Simulation summary

WPdSr2O6 (space group P21/c, monoclinic); r²SCAN+rVV10; calculated electronic band gap: 1.41 eV
CaY4ON4 (space group I4/mmm); HSE06; calculated electronic band gap: 1.28 eV
Sn2CuNi (space group P-3m1, trigonal); r2SCAN; calculated electronic band gap: 0.00 eV
PtNiSi2 (space group Pmc21); AM05; calculated electronic band gap: 0.00 eV